Computed values

r2SCAN predicts that ZrCo4Ga [F-43m] has an unscreened plasma frequency of 3.41 eV, an RMS Fermi velocity of 1.98 ×10⁵ m/s, a figure of merit ρ0λ of 9.05 ×10⁻¹⁶ Ω m² and a spin polarization P of the electric current of -13 %. HSE06 gives La3Si2O7Cl3 [P21] a calculated lowest direct bandgap of 6.65 eV and a calculated band gap including spin-orbit coupling of 6.42 eV. PBEsol gives the (103) surface plane of BeGa2S4 [I-42m] a surface ionization potential (IP) of 6.7 eV. r2SCAN gives NiAl5 [I4/mcm] a magnetization M of 0.0 μ_B/atom.